Simulation summary

formula  symmetry  case  functional  complexity factor N_v*K* at 600 K for electron doping of 10¹⁸ cm⁻³  n-type power factor anisotropy at 600 K (best-axis peak over worst-axis value at the same doping)  Fermi surface complexity factor at a hole concentration of 10¹⁸ cm⁻³ and 600 K  peak σS² along the most favourable axis relative to σS² along the least favourable axis at equal p-type doping (600 K)  two-signed thermoelectric power at T = 600 K [μV K⁻¹]
SrCaSn  Pnma, No. 62  temperature: 600, doping: 18  r2SCAN  1.8  1.7  1.2  9.2  0